First-principles data

derived from perturbation theory for the dielectric response (r2SCAN) gives CaPbCu2Te3 (calcium lead copper telluride) (Pnma) a largest principal refractive index of 3.69 and a mean Born charge of Pb of 4.72 e.